Calculated properties

crystal, space group, method, remark, result
Pb₂ZrHfO₆, P4/mmm, PBE, -, volume of the unit cell (10 atoms) 145.1 Å³
Ge2Sc2Se5, P-3m1, LDA, -, unit-cell volume (9 atoms) 199.5 Å³
Cs₃BaI₅, Cm, r2SCAN, -, cell volume 959.0 Å³; number of formula units Z 2; volume per atom 53.28 Å³
HoIr, Pm3̄m, vdW-DF3-opt2, -, unit cell volume 38.62 Å³; number of formula units Z 1; volume per atom 19.31 Å³
SrSc₂HfO₆, R3̄, LAK, -, "volume of the conventional unit cell (hexagonal axes, Z = 3) 430.2 Å³"
HfCu₃S₄, P4̄3m, PBEsol, -, volume of the unit cell (Z = 1) 162.5 Å³
LiSc₂Pt, Fm3̄m, LDA, -, volume of the conventional unit cell 268.2 Å³; number of formula units Z 4
Au₂InZn₃, P4̄m2, PBEsol, -, cell volume 115.1 Å³; number of formula units Z 1; volume per atom 19.18 Å³
InAlGaAs₂P, Cm, PBEsol, -, unit cell volume 566.7 Å³; number of formula units Z 4; volume per atom 23.61 Å³
Pr₂Ni₂ON₃, Fmmm, SevenNet-l3i5 (machine-learned potential), doubtful: it relaxed to a cell whose proportions differ from the given one's by over 8%, conventional cell volume (Z = 4) 423.8 Å³
LiLa₂Pt₄Si₃, P4̄m2, r2SCAN, -, unit cell volume (10 atoms) 182.2 Å³; volume per atom 18.22 Å³
Mg2Cd3HgTe6, P3m1, AM05, -, conventional cell volume 413.6 Å³; number of atoms in the cell 12